Simulation summary

Q: What does PBEsol give for orthorhombic caesium peroxide [#71] (ε_biax = +1.2% in the (001) plane)?
A: The energy relative to the unstrained structure is 0.866 meV atom⁻¹ and the ⟨σ∥⟩ (tension positive) is 0.592 GPa.

Task: estimate the AM05 result for trigonal AlBN2 [#156] (ε_biax = -1.2% in the (10-10) plane).
Answer: energy relative to the unstrained structure 4.348 meV atom⁻¹ and ⟨σ∥⟩ (tension positive) -7.134 GPa

Task: estimate the PBE result for tetragonal platinum monosulfide (ε_biax = -2% in the (001) plane).
Answer: energy relative to the unstrained structure 7.593 meV atom⁻¹ and ⟨σ∥⟩ (tension positive) -3.128 GPa

Task: estimate the PET-MAD-S 1.6 (machine-learned potential) result for GaAlAsSb [R3m] (-3% biaxial strain in the (0001) plane).
Answer: energy relative to the unstrained structure 20.02 meV atom⁻¹ and ⟨σ∥⟩ (tension positive) -4.328 GPa

Q: What does PBE give for zinc-blende ZnS [#216] (ε_biax = -2% in the (001) plane)?
A: The energy relative to the unstrained structure is 4.633 meV atom⁻¹ and the ⟨σ∥⟩ (tension positive) is -1.863 GPa.

Task: estimate the PBE+D3 result for monoclinic B2NP [#8] (uniaxial strain ε = +0.75% along [010]).
Answer: energy relative to the unstrained structure 0.836 meV atom⁻¹ and tension-positive uniaxial stress 3.916 GPa

Task: estimate the LDA result for tetragonal HgMgS2 [#115] (ε_biax = -1% in the (001) plane).
Answer: energy relative to the unstrained structure 0.719 meV atom⁻¹ and ⟨σ∥⟩ (tension positive) -0.493 GPa

Q: What does PBE give for PbCdSSe [R3m] (-2% uniaxial strain along [0001])?
A: The energy relative to the unstrained structure is 1.766 meV atom⁻¹ and the tension-positive uniaxial stress is -1.091 GPa.

Task: estimate the MACE-MPA-0 (machine-learned potential) result for hexagonal aluminium diboride [#191] (ε_biax = -4.5% in the (0001) plane).
Answer: energy relative to the unstrained structure 65.54 meV atom⁻¹ and ⟨σ∥⟩ (tension positive) -30.76 GPa

Q: What does LDA give for graphite (carbon) [#194] (biaxially strained by +1.5% in the (0001) plane, cell otherwise fixed)?
A: The energy relative to the unstrained structure is 15.19 meV atom⁻¹ and the ⟨σ∥⟩ (tension positive) is 18.11 GPa.

Task: estimate the LDA result for MgCdPI [P3m1] (+1% biaxial strain in the (0001) plane).
Answer: energy relative to the unstrained structure 1.861 meV atom⁻¹ and ⟨σ∥⟩ (tension positive) 1.053 GPa

Task: estimate the GFN1-xTB (tight binding) result for trigonal AlGaP2 [#156] (uniaxial strain ε = +1% along [0001]).
Answer: energy relative to the unstrained structure 0.897 meV atom⁻¹ and tension-positive uniaxial stress 1.301 GPa

Task: estimate the PBEsol result for A-type lanthanum(III) oxide (biaxially strained by +2.4% in the (0001) plane, cell otherwise fixed).
Answer: energy relative to the unstrained structure 17.86 meV atom⁻¹ and ⟨σ∥⟩ (tension positive) 7.323 GPa

Q: What does MACE-MPA-0+D3(BJ) (machine-learned potential) give for B2PSb [R3m] (+1% biaxial strain in the (0001) plane)?
A: The energy relative to the unstrained structure is 1.903 meV atom⁻¹ and the ⟨σ∥⟩ (tension positive) is 2.071 GPa.

Task: estimate the MACE-MPA-0 (machine-learned potential) result for fluorite-type PtSn2 (uniaxial strain ε = -3% along [111]).
Answer: energy relative to the unstrained structure 3.108 meV atom⁻¹ and tension-positive uniaxial stress -1.403 GPa

Q: What does Stillinger-Weber (force field) give for Zn2SSe [P3m1] (-1.5% biaxial strain in the (0001) plane, other dimensions held)?
A: The energy relative to the unstrained structure is 5.851 meV atom⁻¹ and the ⟨σ∥⟩ (tension positive) is -3.136 GPa.